At the r2SCAN+rVV10 level, P1 Sb1 [C2/m] shows a basal spacing of the crystal of 5.48 angstrom and a minimum interlayer atom–atom distance of 3.69 angstrom.
At the r2SCAN+rVV10 level, TaNb2Te6 [Cm] shows a basal spacing of the crystal of 6.72 angstrom and a minimum interlayer atom–atom distance of 3.61 angstrom.